Computed values

LuO4Pu (space group P4/mmm) | DFT-r2SCAN | magnetisation 0.48 T